According to DFT (r2SCAN), K2TaSbO6 [Fm-3m] has a cell volume of 501.9 Å³ and a number of atoms in the cell of 40. At the PET-OMat-S (machine-learned potential) level, WAs [P63mc] shows a cell volume of 70.63 Å³, a number of atoms in the cell of 4 and a volume per atom of 17.66 Å³.